Nb4NiRu5 (C2/m, No. 12)
functional: r2SCAN meta-GGA
EFG Vzz (Ni): -5.52 ×10²¹ V/m²
quadrupole asymmetry parameter for nickel: 0.11
magnitude of CQ(Ni): 21.6 MHz
highest zero-field quadrupole resonance frequency of the Ni nuclei: 10.8 MHz

Cs3CrS3 (Cmce)
functional: r2SCAN+rVV10
EFG Vzz (Cr): 0.56 ×10²¹ V/m²
quadrupole asymmetry parameter for chromium: 0.51
magnitude of CQ(Cr): 2.03 MHz
highest zero-field quadrupole resonance frequency of the Cr nuclei: 1.06 MHz